DFT results

Compound, Space group, Case, Theory, Result
SrPdPtSi₂, "I4̄m2, no. 119", "Sr 3d core electrons, reference: strontium, in space group 225", r²SCAN, Fermi-referenced EB 132.40 eV; BE shift -1.80 eV; initial-state contribution to the core-level shift -2.09 eV; core-level shift due to final-state effects 0.29 eV
Cs₂MgCrS₄, "Fddd, no. 70", -, HSE06, computed band-gap energy 2.35 eV
Y₂Pd₃CuGe₄, "P4̄m2, no. 115", -, r²SCAN, average Y Bader charge 1.78 e; average Pd Bader charge -0.92 e; average Cu Bader charge -0.15 e; average Ge Bader charge -0.17 e
V₃CoIr₆, "P2₁/m, no. 11", -, r²SCAN, cobalt site moment 1.79 μB